First-principles data

| Compound | Symmetry | System | Functional | Result |
|---|---|---|---|---|
| AuVNb2N | P4/mmm | - | r²SCAN | reflectivity for light of wavelength 450 nm 59 %; reflectivity for light of wavelength 550 nm 54 %; reflectivity for light of wavelength 633 nm 52 %; reflectivity for light of wavelength 650 nm 52 % |
| PbCu2Se3O9 | P-1 | - | r²SCAN | conduction-band effective mass along a 28 m0 |
| CsSnSe3 | P-1 | S on Se's site, site 2i at 0.23 0.7 0.21, in the growth that favours it most | r²SCAN+rVV10 with HSE06 band edges | E_f(q = 0, E_F = E_VBM) 0.05 eV |
| SrSnTeO6 | P-31c | - | r²SCAN | average Bader volume of Sr 17.9 Å³; average Bader volume of Sn 10.1 Å³; average Bader volume of Te 8.6 Å³; average Bader volume of O 15.8 Å³ |
| ordered Ba0.5Sr0.5Sb2 | Pm | 121Sb Mössbauer spectroscopy | r²SCAN+rVV10 | mean isomer shift δ with respect to InSb -1.07 mm/s |
| SrCu6As4 | I4/mmm | - | r²SCAN | Fermi-level density of states 0.32 per eV per atom |
| UAgKSe3 | Cmcm | - | r²SCAN+rVV10 shifted to the HSE06 gap | refractive index along the a axis at 589 nm 2.86; n_b(589 nm) 2.41; refractive index at 589 nm for light polarized along c 2.75 |
| Rh2MgS4 | Fd-3m | - | vdW-DF2 | softest optical mode frequency at q = 0 (negative if unstable) 118.2 cm^-1 |